When W3Sr2O10 (C2/m, monoclinic) is calculated with r2SCAN+U, the E_above_hull is 86 meV per atom and the ρ_calc is 7.60 g/cm^3.
When C24H10F24N10Rh2 (P-1, triclinic) (at a pressure of 0.5 GPa) is calculated with HISS, the calculated band gap E_g is 5.27 eV.
We ran r2SCAN+U on Fe6O7F5 (C2) and found that its bulk modulus K is 131 GPa.
When AuLaBaS3 (Pnma, orthorhombic) is calculated with r2SCAN+rVV10, the volume per atom is 25.0 Å³ per atom.
When Fe3V4Y2C3 (C2/c, monoclinic) is calculated with r2SCAN, the 2p orbital population per C atom (occupied states) is 3.3 and the normalized first moment of the occupied C 2p projected density of states about E_F is -3.73 eV.
When MgCd3S3Se (R3m, rhombohedral) is calculated with PET-OMat-S (machine-learned potential), the Hill shear modulus is 17.49 GPa, the Hill Young's modulus E_H is 47.10 GPa, the C11 is 79.75 GPa, the C12 is 39.57 GPa, the C13 is 34.47 GPa and the C33 is 84.75 GPa.
We ran r2SCAN+U on AlNiZnO4 (C2/c, monoclinic) (temp. 600 K) and found that its median free path of the heat carriers is 43 nm, its median group velocity v_g of the heat carriers is 4.1 km/s and its thermal-conductivity-weighted median phonon lifetime is 9.1 ps.
We ran r2SCAN+D3(BJ) on Si3GeTe4I4 (P1, triclinic) and found that its lowest zone-centre optic mode frequency (negative when imaginary) is 27.71 cm^-1.